Computed values

Formula; Functional; Remark; Result
cubic InAs (110) on a tetragonal ZnSnAs2 (110) substrate; r2SCAN+rVV10; not checked against measurements; "VBM of InAs relative to ZnSnAs2 -0.10 eV; CBM of InAs relative to ZnSnAs2 -0.35 eV"
cubic GaP (111)B on a trigonal HfSe2 (0001) substrate; r2SCAN+rVV10 with HSE06 band edges; -; "VBM of GaP relative to HfSe2 0.630 eV; CBM of GaP relative to HfSe2 1.84 eV"
cubic CdF2 (110) on a tetragonal AgAlS2 (110) substrate, coincidence cell 3; r2SCAN+rVV10 with HSE06 band edges; -; "VBM of CdF2 relative to AgAlS2 -3.52 eV; CBM of CdF2 relative to AgAlS2 -1.48 eV"
cubic Si (111) on a rhombohedral Sb2Te3 (0001) substrate; r2SCAN+rVV10 with HSE06 band edges; -; "VBM of Si relative to Sb2Te3 -0.108 eV; CBM of Si relative to Sb2Te3 0.796 eV"
hexagonal WS2 (0001) on an orthorhombic BaPbO3 (110) substrate; r2SCAN+rVV10 with HSE06 band edges; -; "VBM of WS2 relative to BaPbO3 1.40 eV; CBM of WS2 relative to BaPbO3 2.39 eV"
tetragonal ZnGeAs2 (100) on a tetragonal MgSiAs2 (100) substrate, coincidence cell 3; r2SCAN+rVV10 with HSE06 band edges; not checked against measurements; "VBM of ZnGeAs2 relative to MgSiAs2 0.70 eV; CBM of ZnGeAs2 relative to MgSiAs2 -0.03 eV"
orthorhombic YF3 (101) on a trigonal MgBr2 (0001) substrate; r2SCAN+rVV10 with HSE06 band edges; -; "VBM of YF3 relative to MgBr2 -2.81 eV; CBM of YF3 relative to MgBr2 2.04 eV"
orthorhombic SrCaSi (100) on a SiO2 (101) [I-42d] substrate; r2SCAN+rVV10 with HSE06 band edges; -; "VBM of SrCaSi relative to SiO2 5.60 eV; CBM of SrCaSi relative to SiO2 -1.38 eV"
cubic PbTe (100) on a tetragonal ZnGa2S4 (100) substrate; r2SCAN+rVV10 with HSE06 band edges; -; VBM of PbTe relative to ZnGa2S4 1.94 eV
trigonal Nd2O2Se (01-11) on a cubic Si (100) substrate; r2SCAN+rVV10 with HSE06 band edges; 4f levels left out; "VBM of Nd2O2Se relative to Si -1.41 eV; CBM of Nd2O2Se relative to Si 0.461 eV"
cubic InAs (110) on a cubic CdSe (110) substrate; r2SCAN+rVV10 with dielectric-dependent hybrid r2SCAN band edges; -; VBM of InAs relative to CdSe 1.02 eV
P4/nmm SnO(001) on Fd-3m Si(100); r2SCAN+rVV10 with HSE06 band edges; -; "VBM of SnO relative to Si 0.428 eV; CBM of SnO relative to Si -0.446 eV"